Formula, Symmetry, Case, Theory, Remark, Result
I4/mmm ZrAl3(001) on P-4m2 InGaSb2(001) [zincblende (100)], -, -, r2SCAN+rVV10, -, shortest distance across 2.77 Å; interface dipole -0.119 eV
hexagonal AlGaTe2, P-6m2, temp. 300 K, r2SCAN+rVV10, -, cubic forces at classical thermal displacements percent of harmonic 18; four phonon percent of heat carrying phonons scattering 13; tunnelling percent of conductivity 0.00
chalcopyrite AgInS2, I-42d, "P substituting for In, 1 in 8", DFT-r2SCAN, doubtful: it includes the strain energy of another functional's geometry, substitution energy 3.02 eV
trigonal PuSrRbCl6, P-31c, -, r2SCAN+U, -, nearest neighbours (Pu–Cl) 2.74 Å; nearest neighbours (Sr–Cl) 2.90 Å; nearest neighbours (Rb–Cl) 3.32 Å
triclinic C15H13N3O2, P-1, -, r2SCAN+rVV10, -, "electrons per atom (filled shells, N 2p) 3.5; band centre from the valence band top (filled shells, N 2p) -5.18 eV"
tetragonal Ir2Rh5Co, I4/mmm, -, r2SCAN + SOC, -, "orbital moments (spins along a, Co) 0.069 μB; orbital moments (spins along a, Ir) 0.001 μB"
triclinic W2NiMgO8, P1, -, r2SCAN+U, -, elastic constant (C24) -9.9 GPa; elastic constant (C25) -8.7 GPa; elastic constant (C26) 7.9 GPa; elastic constant (C34) -11.2 GPa; elastic constant (C35) -9.4 GPa; elastic constant (C36) -7.6 GPa
trigonal Sc2ZnGeO6, P-3m1, -, MACE-MPA-0+D3(BJ) (machine-learned potential), -, volume 12.5 Å³ per atom
orthorhombic Sn4Pd2CeSr, Amm2, -, DFT-r2SCAN, -, mean Bader basin volume (Sr) 20.2 Å³; mean Bader basin volume (Ce) 24.2 Å³; mean Bader basin volume (Pd) 23.6 Å³; mean Bader basin volume (Sn) 28.3 Å³
amorphous Bi25Ga15Te60 oxide, -, -, r2SCAN with HSE06's shift, a learned potential made the glass, theoretical Tauc gap 3.696 eV; refractive index at 633 nm 2.168
monoclinic Rh2Ti2SbAs, Pm, 121Sb Mössbauer spectroscopy, DFT-r2SCAN, -, mean isomer shift against InSb 2.65 mm/s
monoclinic Cd2HgS3, Cc, Hg-site La (LaHg), DFT-HSE06, further charges may be stable, transition level above valence band (+1/0) 1.51 eV; transition level below conduction band (+1/0) 0.01 eV